Calculated properties

Within MACE-MPA-0 (machine-learned potential), RhSn2 in Fm-3m, cubic is found to have a cell volume of 260.4 Å³, a number of atoms in the cell of 12 and a volume per atom of 21.70 Å³.

fluorite-type ScH2 in Fm-3m, cubic was studied in DFT-PBEsol, where its volume of the conventional unit cell equals 105.7 Å³ and its number of formula units Z equals 4.